Simulation summary

rhombohedral Br7KPd3 in R3 | r2SCAN+rVV10 | volume of the conventional unit cell (hexagonal axes, Z = 3) 897.6 Å³
trigonal O2Ti in P3_221 | r2SCAN meta-GGA | cell volume 177.1 Å³ | number of atoms in the cell 9 | volume per atom 19.68 Å³
hexagonal BiGaNi3Y in P-6m2 | DFT (PBEsol) | volume of the unit cell (6 atoms) 99.94 Å³
NaSrBiF6 in P3 | HSE06 hybrid DFT | unit cell volume 126.6 Å³ | number of formula units Z 1
tetragonal MnNb5 in P4/mmm | r2SCAN meta-GGA | volume of the conventional unit cell (6 atoms) 100.3 Å³
trigonal Se in P3121 | PBEsol+D3(BJ) (remark: doubtful: it relaxed to a cell whose proportions differ from the given one's by over 8%) | cell volume V 66.78 Å³ | number of atoms in the cell 3 | volume per atom 22.26 Å³
rhombohedral Hf4N7Ti3 in R-3m | r2SCAN meta-GGA | conventional cell volume (hexagonal axes, Z = 3) 451.0 Å³ | volume per atom 10.74 Å³
orthorhombic CdTe5Zn4 in Imm2 | PET-OMAD-S (machine-learned potential) | unit cell volume 583.2 Å³ | number of formula units Z 2 | volume per atom 29.16 Å³